Calculated properties

Task: estimate the r2SCAN+U result for NiCO3 (R-3c).
Answer: magnetic moment 0.00 μ_B/atom

Q: What does r2SCAN+rVV10 give for NaSb (P21/c)?
A: The magnetic moment is 0.00 μ_B/atom.